Calculated properties

r²SCAN + SOC run on MgIn₂Se₂S₂ (R3̄m, no. 166), conduction-band electrons finished: (PF/τ)_max (300 K) = 1.7 ×10¹⁰ W/(m K² s), (PF/τ)_max (600 K) = 4.6 ×10¹⁰ W/(m K² s), (PF/τ)_max (900 K) = 8.1 ×10¹⁰ W/(m K² s)
r²SCAN + SOC run on InMoO4F (C2/m), holes (remark: The holes are so heavy that they may hop rather than move in bands, which the calculation assumes) finished: (PF/τ)_max (300 K) = 14 ×10¹⁰ W/(m K² s), (PF/τ)_max (600 K) = 18 ×10¹⁰ W/(m K² s), (PF/τ)_max (900 K) = 17 ×10¹⁰ W/(m K² s)
HSE06 + SOC run on ScAuGe (P6₃mc, no. 186), conduction-band electrons finished: (PF/τ)_max (300 K) = 6.4 ×10¹⁰ W/(m K² s), (PF/τ)_max (600 K) = 12 ×10¹⁰ W/(m K² s), (PF/τ)_max (900 K) = 9.7 ×10¹⁰ W/(m K² s)
HSE06 + SOC run on ordered In₀.₅Al₀.₅P (P4̄m2, no. 115), conduction-band electrons finished: (PF/τ)_max (300 K) = 12 ×10¹⁰ W/(m K² s), (PF/τ)_max (600 K) = 40 ×10¹⁰ W/(m K² s), (PF/τ)_max (900 K) = 85 ×10¹⁰ W/(m K² s)
r²SCAN + SOC run on CaLa4Cu6S10 (P-1), holes finished: (PF/τ)_max (300 K) = 6.5 ×10¹⁰ W/(m K² s), (PF/τ)_max (600 K) = 15 ×10¹⁰ W/(m K² s), (PF/τ)_max (900 K) = 19 ×10¹⁰ W/(m K² s)
HSE06 + SOC run on Ca₃Mg₂Cu₂As₄ (P3̄m1, no. 164), conduction-band electrons finished: (S²σ/τ)_max at T = 600 K subject to abs(S) ≥ 100 μV/K = 34 ×10¹⁰ W/(m K² s)
r²SCAN + SOC run on MgSnSb2 (I-42d), holes (remark: The undoped crystal's own electrons and holes change the coefficient by 10 μV/K or more up to 10¹⁹ per cm³ at 900 K, and the second set's often at heavier doping and lower temperature too. Those values hang on the gap, and on giving electrons and holes the same relaxation time. r2SCAN usually makes a gap too narrow. HSE06 gives these bands a gap of 0.85 eV) finished: (PF/τ)_max (300 K) = 5.1 ×10¹⁰ W/(m K² s), (PF/τ)_max (600 K) = 15 ×10¹⁰ W/(m K² s), (PF/τ)_max (900 K) = 29 ×10¹⁰ W/(m K² s)
HSE06 + SOC run on AgBi₂CuO₂Se₂ (P4̄m2, no. 115), holes finished: (PF/τ)_max (300 K) = 26 ×10¹⁰ W/(m K² s), (PF/τ)_max (600 K) = 55 ×10¹⁰ W/(m K² s), (PF/τ)_max (900 K) = 72 ×10¹⁰ W/(m K² s)
HSE06 + SOC run on Na₃POS₃ (Cmc2₁, no. 36), conduction-band electrons finished: (PF/τ)_max (300 K) = 5.3 ×10¹⁰ W/(m K² s), (PF/τ)_max (600 K) = 16 ×10¹⁰ W/(m K² s), (PF/τ)_max (900 K) = 28 ×10¹⁰ W/(m K² s)
r²SCAN + SOC run on SrTaSbO₆ (P3̄1c, no. 163), conduction-band electrons finished: (PF/τ)_max (300 K) = 11 ×10¹⁰ W/(m K² s), (PF/τ)_max (600 K) = 20 ×10¹⁰ W/(m K² s), (PF/τ)_max (900 K) = 27 ×10¹⁰ W/(m K² s)
r²SCAN + SOC run on Hf2TiPt4Sb4 (I-42m), electrons (remark: The undoped crystal's own electrons and holes change the coefficient by 10 μV/K or more up to 10¹⁸ per cm³ at 900 K, and the second set's often at heavier doping and lower temperature too. Those values hang on the gap, and on giving electrons and holes the same relaxation time. HSE06 gives these bands a gap of 1.19 eV) finished: (PF/τ)_max (300 K) = 13 ×10¹⁰ W/(m K² s), (PF/τ)_max (600 K) = 33 ×10¹⁰ W/(m K² s), (PF/τ)_max (900 K) = 49 ×10¹⁰ W/(m K² s)
r²SCAN + SOC run on Zr₂Ru₃Sb₂ (R3m, no. 160), holes (remark: The undoped crystal's own electrons and holes change the coefficient by 10 μV/K or more up to 10¹⁸ per cm³ at 600 K and up to 10¹⁹ at 900 K, and the second set's often at heavier doping and lower temperature too. Those values hang on the gap, and on giving electrons and holes the same relaxation time. HSE06 gives these bands a gap of 1.15 eV) finished: (S²σ/τ)_max at room temperature subject to abs(S) ≥ 100 μV/K = 7.4 ×10¹⁰ W/(m K² s)
HSE06 + SOC run on Ca₂ZnSi₂O₇ (P4̄2₁m, no. 113), holes finished: (PF/τ)_max (300 K) = 8.3 ×10¹⁰ W/(m K² s), (PF/τ)_max (600 K) = 17 ×10¹⁰ W/(m K² s), (PF/τ)_max (900 K) = 21 ×10¹⁰ W/(m K² s)
HSE06 run on ErP (Fm-3m), holes finished: (PF/τ)_max (300 K) = 1.7 ×10¹⁰ W/(m K² s), (PF/τ)_max (600 K) = 5.8 ×10¹⁰ W/(m K² s), (PF/τ)_max (900 K) = 11 ×10¹⁰ W/(m K² s)
r²SCAN + SOC run on Na₂CN₂ (C2/m, no. 12), conduction-band electrons finished: (PF/τ)_max (300 K) = 3.6 ×10¹⁰ W/(m K² s), (PF/τ)_max (600 K) = 10 ×10¹⁰ W/(m K² s), (PF/τ)_max (900 K) = 18 ×10¹⁰ W/(m K² s)
r²SCAN + SOC run on rock salt CsF, conduction-band electrons finished: (PF/τ)_max (300 K) = 12 ×10¹⁰ W/(m K² s), (PF/τ)_max (600 K) = 36 ×10¹⁰ W/(m K² s), (PF/τ)_max (900 K) = 67 ×10¹⁰ W/(m K² s)